With r2SCAN+rVV10, we obtain for CsAgPaSe4 (space group P21/m) an energy above hull (E_hull) of 52 meV per atom, an energy of cohesion of 4.24 eV atom⁻¹, a density of states at the Fermi level of 0.12 per eV per atom, a bare electronic specific heat coefficient γ of 1.96 mJ/(mol K²), a density ρ of 6.61 g/cc and a ΔH_f (incl. SOC) of -1.160 eV atom⁻¹.